Simulation summary

Q: What does PBEsol give for HfPtCo₄ in #216?
A: The net magnetic moment μ is 0.91 μ_B/atom.

Task: estimate the r2SCAN result for PdGa2O5 in P2/m.
Answer: net magnetic moment μ 0.00 μ_B/atom

Task: estimate the r²SCAN+U result for CaMoO3 in P-1.
Answer: net magnetic moment μ 0.00 μ_B/atom

Q: What does r²SCAN+U+rVV10 give for Ca₂PbFeCl₈ in #10?
A: The net magnetic moment μ is 0.00 μ_B/atom.

Task: estimate the r2SCAN result for NiAs-type MnSb in #194.
Answer: net magnetic moment μ 1.86 μ_B/atom
Measurements on MnSb (P63/mmc) find a saturation moment per atom of 1.75 μB (NiAs type, extrapolated to 0 K).

Task: estimate the r2SCAN result for Np₂AsH₂Se in #164.
Answer: net magnetic moment μ 1.17 μ_B/atom

Q: What does r2SCAN give for Ni₂IrPt₅ in #55?
A: The net magnetic moment μ is 0.00 μ_B/atom.

Q: What does r2SCAN give for PtZn₃ in #221?
A: The net magnetic moment μ is 0.00 μ_B/atom.

Q: What does r²SCAN+rVV10 give for SnO in #31?
A: The net magnetic moment μ is 0.00 μ_B/atom.

Task: estimate the r2SCAN result for SrGe₂O₅ in #15.
Answer: net magnetic moment μ 0.00 μ_B/atom

Q: What does r2SCAN give for MnFe4Ga in P3m1?
A: The net magnetic moment μ is 2.07 μ_B/atom.

Q: What does OFR2 give for PtCo₃Al₄ in #229?
A: The net magnetic moment μ is 0.20 μ_B/atom.

Q: What does r²SCAN+U give for Mg₁₁Mn₇Fe₂GaRhTiGe₇O₄₀ in #160 (remark: the magnetic order is undecided)?
A: The net magnetic moment μ is 0.21 μ_B/atom.

Task: estimate the r²SCAN+U result for Mg₂NiO₃ in #164.
Answer: net magnetic moment μ 0.33 μ_B/atom

Task: estimate the r2SCAN result for Li2MgAg in Fm-3m.
Answer: net magnetic moment μ 0.00 μ_B/atom

Q: What does r2SCAN give for MnSc₂S₄ in #227?
A: The net magnetic moment μ is 0.00 μ_B/atom.

Q: What does r²SCAN+U give for CrTi6O12 in P-1?
A: The net magnetic moment μ is 0.32 μ_B/atom.

Q: What does r2SCAN give for NiPt₂Sn₄ in #166?
A: The net magnetic moment μ is 0.00 μ_B/atom.

Q: What does r²SCAN+rVV10 give for Tl2CuCl2F2 in Cmce?
A: The net magnetic moment μ is 0.00 μ_B/atom.

Q: What does PBEsol give for LaCoPtAs₂ in #119?
A: The net magnetic moment μ is 0.27 μ_B/atom.

Task: estimate the PBEsol result for Co₄PtPd₂Ni₃ in #99 (under an applied pressure of 5 GPa).
Answer: net magnetic moment μ 0.99 μ_B/atom

Task: estimate the PBEsol result for TiTaVCo₃Sn₂Bi in #8.
Answer: net magnetic moment μ 0.00 μ_B/atom

Q: What does HSE06 give for HfZrIr₂Co₂Pb₂ in #115 (remark: doubtful: it relaxed to a cell whose proportions differ from the given one's by over 8%)?
A: The net magnetic moment μ is 0.50 μ_B/atom.

Task: estimate the PBE0 result for Zr7TiV16O56 in R-3.
Answer: net magnetic moment μ 0.00 μ_B/atom

Task: estimate the r2SCAN result for CrNi₁₂Ge₃ in #123.
Answer: net magnetic moment μ 0.11 μ_B/atom

Q: What does r2SCAN give for Sc5Sn in Cmmm?
A: The net magnetic moment μ is 0.47 μ_B/atom.

Q: What does r2SCAN give for Ca2Os3Rh in P63/mmc?
A: The net magnetic moment μ is 0.00 μ_B/atom.

Q: What does r2SCAN give for Y₂HfCo₉ in #166?
A: The net magnetic moment μ is 0.98 μ_B/atom.

Q: What does r2SCAN give for CdGaAsS in #160?
A: The net magnetic moment μ is 0.00 μ_B/atom.

Q: What does OFR2 give for Fe₇Mn in #47?
A: The net magnetic moment μ is 2.21 μ_B/atom.

Q: What does r2SCAN give for Rb2LiMnH6 in P-3m1 (remark: the magnetic order is undecided)?
A: The net magnetic moment μ is 0.20 μ_B/atom.

Q: What does r2SCAN give for BaSrGeO₄ in #19?
A: The net magnetic moment μ is 0.00 μ_B/atom.